Cu2InAlTe2Se2 (space group P1) / HISS / unit-cell volume 206.6 Å³ / number of formula units Z 1
Sr$_{2}$Pd$_{2}$Ag (space group #71) / SG4 / unit-cell volume (Z = 2) 238.2 Å³ / volume per atom 23.82 Å³
YScO3 (space group Pnma) / PET-OMAD-S (machine-learned potential) / unit-cell volume (Z = 4) 241.1 Å³
Sc$_{2}$O$_{3}$ (space group #15) / PBE / unit-cell volume 524.0 Å³ / number of atoms in the cell 40 / volume per atom 13.10 Å³
CsMoCl3 (space group C2/c) / r2SCAN+U / unit-cell volume (Z = 4) 633.6 Å³
Cu$_{3}$In (space group #139) / PBEsol / unit-cell volume 108.9 Å³ / number of atoms in the cell 8
KNiVO$_{4}$·H$_{2}$O (space group #31) / r2SCAN+U / unit-cell volume (20 atoms) 228.8 Å³ / volume per atom 11.44 Å³
Ga$_{2}$CS (space group #156) / PBE / unit-cell volume (Z = 1) 67.63 Å³
Sr$_{3}$NiZn$_{2}$ (space group #62) / r²SCAN / unit-cell volume 717.8 Å³ / number of formula units Z 4 / volume per atom 29.91 Å³
RbZnAs (space group #187) / LDA / unit-cell volume 79.23 Å³ / number of formula units Z 1
VGaO$_{2}$ (space group #166) / PBEsol / unit-cell volume (hexagonal axes, 12 atoms) 129.2 Å³ / volume per atom 10.76 Å³
Ba$_{2}$AgGa$_{7}$ (space group #115) / r²SCAN / unit-cell volume 225.8 Å³ / number of formula units Z 1
Al4TiO8 (space group C2/m) / r²SCAN / unit-cell volume (Z = 2) 264.4 Å³
TaMo (space group Pm-3m) / MS2 / unit-cell volume 32.79 Å³ / number of formula units Z 1
Ru$_{2}$SiO (space group #187) / PBEsol / unit-cell volume 93.57 Å³ / number of formula units Z 2 / volume per atom 11.70 Å³
TiTaV3Al2C3 (space group R3m) / r²SCAN / unit-cell volume (hexagonal axes, 30 atoms) 362.1 Å³
Cr$_{2}$Rh$_{6}$Pd (space group #12) / r²SCAN / unit-cell volume (18 atoms) 249.3 Å³
Si$_{2}$SnGe (space group #9) / HSEsol / unit-cell volume 375.1 Å³ / number of formula units Z 4
pyrochlore Y$_{2}$Ti$_{2}$O$_{7}$ / BEEF-vdW / unit-cell volume (88 atoms) 1058 Å³ / volume per atom 12.02 Å³
WC-type MoN (space group #187) / r²SCAN / unit-cell volume (2 atoms) 20.15 Å³ / volume per atom 10.07 Å³
Al$_{2}$IrO$_{6}$ (space group #136) / r²SCAN / unit-cell volume (Z = 2) 170.5 Å³
LaSnO (space group #129) / HSE06 / unit-cell volume 139.9 Å³ / number of formula units Z 2
delafossite CuGaO$_{2}$ (space group #166) / PET-OMAD-S (machine-learned potential) / unit-cell volume (hexagonal axes) 130.9 Å³ / number of formula units Z 3
Cu2GaBS4 (space group I-4) / PBEsol+D3(BJ) / unit-cell volume 248.3 Å³ / number of atoms in the cell 16
MnP-type PdSi (space group Pnma) / PET-OMat-S (machine-learned potential) / unit-cell volume 120.4 Å³ / number of formula units Z 4 / volume per atom 15.05 Å³
RhCuAl$_{4}$ (space group #97) / PET-OMat-S (machine-learned potential) / unit-cell volume (Z = 2) 184.7 Å³
Si$_{3}$P$_{4}$ (space group #227) / PBEsol / unit-cell volume (56 atoms) 945.2 Å³
KLiSb2Se4 (space group Cmcm) / r2SCAN+rVV10 / unit-cell volume 836.2 Å³ / number of atoms in the cell 32
W3Mo (space group Cmmm) / MACE-MPA-0 (machine-learned potential) / unit-cell volume 127.5 Å³ / number of formula units Z 2
GaNbVO$_{6}$ (space group #102) / r2SCAN+U / unit-cell volume 188.6 Å³ / number of formula units Z 2
AgCuCl$_{6}$ (space group #149) / LDA / unit-cell volume (8 atoms) 155.5 Å³
HgAs$_{2}$O$_{6}$ (space group #162) / r²SCAN / unit-cell volume (9 atoms) 103.7 Å³